Calculated properties

At the r2SCAN, quasi-harmonic to first order, at constant pressure, with the electrons' part, if any level, Pd3USe4 (Pm-3n) shows a heat capacity at constant pressure at 300 K by r2SCAN of 194.4 J/(mol K). According to r2SCAN+rVV10, quasi-harmonic to first order, at constant pressure, with the electrons' part, if any, Pb2AuI7 (P-1) has a heat capacity at constant pressure at 300 K by r2SCAN of 253 J/(mol K). When Mg2SiO4 (olivine, Pnma) is measured, the heat capacity is 119.2 J/(mol K) (298 K). At the r2SCAN, quasi-harmonic to first order, at constant pressure, with the electrons' part, if any level, Mg2SiO4 (I-42d) shows a heat capacity at constant pressure at 300 K by r2SCAN of 116.9 J/(mol K). According to r2SCAN, quasi-harmonic to first order, at constant pressure, with the electrons' part, if any, Er2O2(SO4) (C2/c) has a heat capacity at constant pressure at 300 K by r2SCAN of 159.3 J/(mol K). According to r2SCAN, quasi-harmonic to first order, at constant pressure, with the electrons' part, if any, Ba2YMn3O7 (Pmmm) has a heat capacity at constant pressure at 300 K by r2SCAN of 283 J/(mol K). At the r2SCAN, quasi-harmonic to first order, at constant pressure, with the electrons' part, if any level, CaZn2N2 (P-3m1) shows a heat capacity at constant pressure at 300 K by r2SCAN of 106.0 J/(mol K). In the lab, IrO2 (P42/mnm) shows a heat capacity of 57.37 J/(mol K) (298 K). At the r2SCAN, quasi-harmonic to first order, at constant pressure, with the electrons' part, if any level, IrO2 (Pa-3) shows a heat capacity at constant pressure at 300 K by r2SCAN of 53.7 J/(mol K). At the r2SCAN+rVV10, quasi-harmonic to first order, at constant pressure, with the electrons' part, if any level, Sc4Sb3Te (Pm-3m) shows a heat capacity at constant pressure at 300 K by r2SCAN of 194.4 J/(mol K). According to r2SCAN, quasi-harmonic to first order, at constant pressure, with the electrons' part, if any, Cs2Li2SiO4 (P-1) has a heat capacity at constant pressure at 300 K by r2SCAN of 172.8 J/(mol K). According to r2SCAN, quasi-harmonic to first order, at constant pressure, with the electrons' part, if any, Bi3Al5O12 (Ia-3d) has a heat capacity at constant pressure at 300 K by r2SCAN of 376 J/(mol K). At the r2SCAN, quasi-harmonic to first order, at constant pressure, with the electrons' part, if any level, Sc2BiTe (P63/mmc) shows a heat capacity at constant pressure at 300 K by r2SCAN of 99.6 J/(mol K). According to r2SCAN, quasi-harmonic to first order, at constant pressure, with the electrons' part, if any, beta-SrSi2 has a heat capacity at constant pressure at 300 K by r2SCAN of 70.8 J/(mol K).